Computed values

1. monoclinic Dy2O3 (C2/m): a search for hops corrected in HSE06 (with a learned potential, which alone relaxed some or all structures) (remark: here with no correction for the supercell's size) copper interstitial migration energy along the most favorable pathway (HSE06) 0.32 eV